Crystal	Space group	Functional	Result
CuPd<sub>12</sub>Mg<sub>3</sub>	P4/mmm	r2SCAN	mean Bader basin volume (Mg) 5.3 Å³; mean Bader basin volume (Pd) 17.6 Å³; mean Bader basin volume (Cu) 11.3 Å³
Ti<sub>5</sub>Ba<sub>6</sub>OS<sub>15</sub>	C222<sub>1</sub>	r2SCAN	mean Bader charge (Ba) 1.54 e; mean Bader charge (Ti) 1.89 e; mean Bader charge (O) -1.16 e; mean Bader charge (S) -1.17 e